We ran r²SCAN+rVV10 on La8InBi5 (I-4) (remark: metallic, and in good metals electrons carry most of the heat) and found that its bulk modulus divided by modulus of rigidity is 2.01, its longitudinal acoustic velocity is 3.29 km s⁻¹, its transverse sound velocity is 1.80 km s⁻¹, its mean sound speed is 2.01 km s⁻¹, its Debye temperature is 184 K and its minimum phonon thermal conductivity is 0.36 W/m·K.
When C₆NbTi₅ (P-3m1) is calculated with PET-OMat-S (machine-learned potential), the bulk modulus K is 252 GPa.